DFT results

compound	theory	remark	E<sub>c</sub> − E<sub>F</sub> at the interface [eV]	E<sub>F</sub> − E<sub>v</sub> at the interface [eV]
TiO<sub>2</sub>(112) (I4<sub>1</sub>/amd) contacted by Ir<sub>3</sub>Si(001) (I4/mcm)	r²SCAN+rVV10 with HSE06 band edges	this method failed a lab check: a barrier's change between two metals on one substrate	0.28	3.32